First-principles data

* MgCdTe2 [P-4m2], +2.4% biaxial strain in the (001) plane: r2SCAN meta-GGA lattice strain Δd/d0 of the (001) planes -3.365 %
* RbNa2SbO4 [I-42m], +3% biaxial strain in the (001) plane: r2SCAN meta-GGA lattice strain Δd/d0 of the (001) planes -2.841 %
* ditantalum silicide (Ta2Si) [I4/mcm], +3% biaxial strain in the (001) plane: r2SCAN meta-GGA lattice strain Δd/d0 of the (001) planes -2.064 %
* SnSb2O6 [C2/c], -2.4% biaxial strain in the (001) plane: r2SCAN meta-GGA lattice strain Δd/d0 of the (001) planes 1.788 %